First-principles data

formula  symmetry  theory  result
Cu2NiWO5  P4/nmm  r2SCAN+U  unit cell volume 247.5 Å³; number of atoms in the cell 18
Ta2NiB3  Fmmm  r²SCAN  unit cell volume 490.1 Å³; number of formula units Z 8; volume per atom 10.21 Å³